First-principles data

1. Ba2YAgO4 (space group P4/mmm): GGA-PBEsol lowest ω_opt(Γ) (< 0 if imaginary) -44.76 cm-1, mean electronic dielectric constant ε_∞ 4.507, orientationally averaged refractive index in the long-wavelength limit 2.123, extraordinary minus ordinary refractive index 0.072
2. MgSc3O (space group Pm-3m), +3% shear deformation between [110] and [001]: r²SCAN lowest ω_opt(Γ) (< 0 if imaginary) 204.8 cm-1
3. InGa5P6 (space group R3): GGA-PBEsol lowest ω_opt(Γ) (< 0 if imaginary) 67.69 cm-1
4. HfTaSi2 (space group P4/mmm): PET-OMat-S (machine-learned potential) lowest ω_opt(Γ) (< 0 if imaginary) 100.8 cm-1
5. CsAg2TlCl4 (space group P2/m), lattice parameters set to CsK2TlCl4 values: r²SCAN lowest ω_opt(Γ) (< 0 if imaginary) -34.09 cm-1, mean electronic dielectric constant ε_∞ 3.089, orientationally averaged refractive index in the long-wavelength limit 1.758
6. CdYZn4 (space group P6/mmm): MACE-MPA-0 (machine-learned potential) lowest ω_opt(Γ) (< 0 if imaginary) 76.87 cm-1
7. Al5P2AsSb2 (space group I-4m2): r²SCAN lowest ω_opt(Γ) (< 0 if imaginary) 59.97 cm-1
8. K2AuCuS2 (space group C2/m), lattice parameters set to K2AuCuSe2 values: r²SCAN lowest ω_opt(Γ) (< 0 if imaginary) 46.57 cm-1, mean electronic dielectric constant ε_∞ 4.300, orientationally averaged refractive index in the long-wavelength limit 2.074
9. Li3ScAs2 (space group P-3m1): PET-MAD-S 1.6 (machine-learned potential) lowest ω_opt(Γ) (< 0 if imaginary) 135.3 cm-1
10. Mg2HgZn2S5 (space group R3m), lattice parameters set to Mg2HgZn2Se5 values: GGA-PBEsol lowest ω_opt(Γ) (< 0 if imaginary) 30.66 cm-1
11. La3PbB (space group Pm-3m): PET-OMat-S (machine-learned potential) lowest ω_opt(Γ) (< 0 if imaginary) 26.62 cm-1
12. Pt2Cu3 (space group R-3m), -2.4% (0001) biaxial strain: r²SCAN lowest ω_opt(Γ) (< 0 if imaginary) 42.80 cm-1
13. YZrCu2Sn2 (space group P-6m2): PET-MAD-S 1.6 (machine-learned potential) lowest ω_opt(Γ) (< 0 if imaginary) 93.20 cm-1
14. Hg3Zn2STe4 (space group Cm): r²SCAN lowest ω_opt(Γ) (< 0 if imaginary) 16.48 cm-1
15. L12 Ni3Fe, +1.2% (001) biaxial strain: EAM (force field) lowest ω_opt(Γ) (< 0 if imaginary) 193.0 cm-1
16. Nb3TaMo4 (space group P4/mmm): HSE06 lowest ω_opt(Γ) (< 0 if imaginary) 53.54 cm-1